DFT results

r2SCAN+rVV10 predicts that Cmcm CrB(010) on F-43m SiC(100) (remark: this method failed a lab check: work of separation) has a work of separation (WoS) of 4.91 J m⁻².

r2SCAN+rVV10 predicts that P4/mmm FeNi(001) on Pnma FeB(001) has a work of separation (WoS) of 4.90 J m⁻², a shortest distance across the interface of 2.08 Å and a ΔΦ (FeNi relative to FeB) of 0.07 eV.

r2SCAN+rVV10 predicts that tetragonal TmOI(001)/kesterite-type Cu₂ZnSnS₄(001), coincidence cell 2 has a work of separation (WoS) of 0.349 J m⁻², a shortest distance across the interface of 3.23 Å and an interfacial dipole shift of -0.802 eV.

r2SCAN+rVV10 gives cubic SnF₃(100)/tetragonal SrS₂(001) a work of separation (WoS) of 1.37 J m⁻² and a shortest distance across the interface of 2.39 Å.

r2SCAN+rVV10 predicts that cubic ZrMo₂(110)/orthorhombic CaSnO₃(100) (remark: this method failed a lab check: work of separation) has a work of separation (WoS) of 3.85 J m⁻².

r2SCAN+rVV10 predicts that M-GdNbO₄(110)/cubic CdTe(110) has a work of separation (WoS) of 0.448 J m⁻², a shortest distance across the interface of 2.31 Å and an interfacial dipole shift of -1.20 eV.

r2SCAN+rVV10 gives Cmc21 Si2N2O(010) on P41212 TeO2(101) a work of separation (WoS) of 1.70 J m⁻², a shortest distance across the interface of 1.59 Å and an interfacial dipole shift of 0.07 eV.

r2SCAN+rVV10 gives PbFCl-type LaSF(001)/monoclinic In₆S₇(101) a work of separation (WoS) of 0.50 J m⁻², a shortest distance across the interface of 2.71 Å and an interfacial dipole shift of -0.33 eV.

r2SCAN+rVV10 predicts that P-6m2 WN(0001) on Pm-3m Ni3Si(100), fit 2 has a work of separation (WoS) of 6.64 J m⁻², a shortest distance across the interface of 2.43 Å and a ΔΦ (WN relative to Ni₃Si) of 0.234 eV.

r2SCAN+rVV10 gives cubic HfO₂(110)/tetragonal AlInAs₂(100) [zincblende (110)] a work of separation (WoS) of 1.31 J m⁻², a shortest distance across the interface of 1.71 Å and an interfacial dipole shift of -2.57 eV.

r2SCAN+rVV10 gives rutile-type IrO₂(100)/cubic BaF₂(111), coincidence cell 4 (remark: this method failed a lab check: work of separation) a work of separation (WoS) of 0.922 J m⁻².

r2SCAN+rVV10 predicts that Os(0001) on Si2N2O(010) (sinoite structure) (remark: this method failed its lab check) has an interfacial cleavage energy of 2.56 J m⁻², a work of adhesion W_ad (at most 2γ_metal) of 2.56 J m⁻² and a contact angle of 107 degrees.

r2SCAN+rVV10 gives ferroelectric orthorhombic HfO₂(100)/triclinic HfZrO₄(001) [baddeleyite (001)] a work of separation (WoS) of 3.62 J m⁻², a shortest distance across the interface of 2.12 Å and an interfacial dipole shift of 0.369 eV.

r2SCAN+rVV10 predicts that cubic Nb₃Ge(110)/orthorhombic Ca₂Ga₂O₅(010) (remark: this method failed a lab check: work of separation) has a work of separation (WoS) of 3.07 J m⁻².

r2SCAN+rVV10 gives Ag(001) on PdSi(011) (MnP structure) an interfacial cleavage energy of 2.19 J m⁻², a work of adhesion W_ad (at most 2γ_metal) of 2.19 J m⁻², a contact angle of 47 degrees and an equilibrium interfacial distance d_0 of 1.72 Å.

r2SCAN+rVV10 predicts that P6/mmm NbAu2(11-20) on P-6m2 WC(10-10) has a work of separation (WoS) of 4.05 J m⁻², a shortest distance across the interface of 1.99 Å and a ΔΦ (NbAu₂ relative to WC) of -0.356 eV.